{"compound": "RbCuHfTe₂Se", "space_group": "Cmcm", "method": "r2SCAN+rVV10", "avg. Bader charge (Rb) [e]": 0.79, "avg. Bader charge (Cu) [e]": 0.26, "avg. Bader charge (Hf) [e]": 1.93, "avg. Bader charge (Te) [e]": -0.96, "avg. Bader charge (Se) [e]": -1.06}
{"compound": "LaZn4Ga3", "space_group": "P4/mmm", "method": "r²SCAN", "avg. Bader charge (La) [e]": 1.46, "avg. Bader charge (Zn) [e]": -0.02, "avg. Bader charge (Ga) [e]": -0.47}
{"compound": "Pd5InSe", "space_group": "P4/mmm", "method": "r²SCAN", "avg. Bader charge (Pd) [e]": -0.13, "avg. Bader charge (In) [e]": 0.86, "avg. Bader charge (Se) [e]": -0.19}
{"compound": "Eu(NH₃)₂(BH₄)₂", "space_group": "Pbcn", "method": "r2SCAN+rVV10", "avg. Bader charge (N) [e]": -1.19, "avg. Bader charge (H) [e]": -0.20, "avg. Bader charge (Eu) [e]": 1.60, "avg. Bader charge (B) [e]": 1.77}
{"compound": "SrAuCrTe₃", "space_group": "P2₁/m", "method": "r2SCAN+rVV10", "avg. Bader charge (Sr) [e]": 1.47, "avg. Bader charge (Au) [e]": -0.36, "avg. Bader charge (Cr) [e]": 1.05, "avg. Bader charge (Te) [e]": -0.72}
{"compound": "TaWO₅", "space_group": "C2/c", "method": "r2SCAN+U", "avg. Bader charge (Ta) [e]": 3.08, "avg. Bader charge (W) [e]": 2.95, "avg. Bader charge (O) [e]": -1.20}
{"compound": "CaCuAl", "space_group": "P6̄2m", "method": "r²SCAN", "avg. Bader charge (Ca) [e]": 1.31, "avg. Bader charge (Cu) [e]": -1.47, "avg. Bader charge (Al) [e]": 0.17}
{"compound": "In₃SCl₇", "space_group": "P3m1", "method": "r2SCAN+rVV10", "avg. Bader charge (In) [e]": 1.66, "avg. Bader charge (S) [e]": -0.84, "avg. Bader charge (Cl) [e]": -0.59}